Crystal	Space group	Functional	Remark	ΔHf [eV atom⁻¹]
In8PAs3Sb4	Pmm2	PET-OMat-S (machine-learned potential)	-	-0.15
Hf4BN2	R-3m	DFT-r2SCAN	-	-1.32
MnGe(BO3)2	P312	r²SCAN+U	-	-2.25
monoclinic AuS	C2/m	DFT-r2SCAN	-	-0.13
tetragonal LuTeSe₂O	P4/nmm	mBEEF	doubtful: it includes the strain energy of another functional's geometry	-1.53
trigonal Ca₂YSe₃	P3̄m1	DFT-HSE06	-	-2.12
monoclinic LaAg₃Zn	Cm	DFT (LDA)	doubtful: it includes the strain energy of another functional's geometry	-0.20
tetragonal LaPt₃Si	P4mm	DFT-r2SCAN	-	-1.18